Calculated properties

RbW3 (space group Fm-3m, #225); r²SCAN (remark: doubtful: it includes the strain energy of another functional's geometry); enthalpy of mixing ΔH_mix with respect to pure Im-3m rubidium and Im-3m tungsten 2149 meV/atom
CaLa2Sb2 (space group P4/mbm, #127); r²SCAN; crystallographic density Dx 5.71 g/cm3; crystal binding energy relative to isolated atoms 4.28 eV per atom; electronic density of states at the Fermi level N(EF) 0.305 per eV per atom